Calculated properties

| Crystal | Symmetry | Functional | Result |
|---|---|---|---|
| K2Zn2Si8O19 | C2, #5 | r2SCAN | first moment of the normalized potassium partial phonon density of states 118 cm-1; first moment of the normalized zinc partial phonon density of states 191 cm-1; first moment of the normalized silicon partial phonon density of states 604 cm-1; first moment of the normalized oxygen partial phonon density of states 518 cm-1 |
| K3Ca2RuO6 | C2/m | r2SCAN | first moment of the normalized potassium partial phonon density of states 151 cm-1; first moment of the normalized calcium partial phonon density of states 237 cm-1; first moment of the normalized ruthenium partial phonon density of states 244 cm-1; first moment of the normalized oxygen partial phonon density of states 385 cm-1 |
| AgIn2AsTe2 | I-4m2, #119 | r²SCAN+rVV10 | first moment of the normalized silver partial phonon density of states 81 cm-1; first moment of the normalized indium partial phonon density of states 116 cm-1; first moment of the normalized arsenic partial phonon density of states 166 cm-1; first moment of the normalized tellurium partial phonon density of states 109 cm-1 |
| NiFeGaO4 | Imma, #74 | r²SCAN+U | first moment of the normalized nickel partial phonon density of states 248 cm-1; first moment of the normalized iron partial phonon density of states 271 cm-1; first moment of the normalized gallium partial phonon density of states 233 cm-1; first moment of the normalized oxygen partial phonon density of states 462 cm-1 |